* Ge<sub>3</sub>Si<sub>4</sub>C<sub>3</sub> in R3m, #160: PET-OMAD-S (machine-learned potential) conventional cell volume (hexagonal axes) 442.9 Å³, number of formula units Z 3
* (O<sub>2</sub>)Zn<sub>2</sub>F<sub>5</sub> in Cmmm, #65: r2SCAN unit cell volume (18 atoms) 205.9 Å³
* LiPdAg<sub>6</sub> in Fm-3m, #225: r2SCAN unit cell volume 531.2 Å³, number of formula units Z 4, volume per atom 16.60 Å³
* CsAg(NO<sub>3</sub>)<sub>2</sub> in C2/m, #12: r2SCAN+rVV10 cell volume 596.0 Å³, number of formula units Z 4
* SrLaO<sub>4</sub> in C2/m, #12: HSE06 unit cell volume (Z = 4) 403.3 Å³
* La<sub>6</sub>AsP<sub>2</sub>S<sub>3</sub> in C2/m, #12: r2SCAN+rVV10 unit cell volume 642.5 Å³, number of atoms in the cell 24
* Ti<sub>3</sub>NiSi<sub>4</sub> in Pm, #6: LDA conventional cell volume 107.6 Å³, number of formula units Z 1
* SrPtTeO<sub>6</sub> in P312, #149: r2SCAN unit cell volume 128.1 Å³, number of atoms in the cell 9